compound  symmetry  method  energy separation between the two highest valence bands [eV]
Rb2BeBr4  P21/m  r2SCAN+rVV10  0.01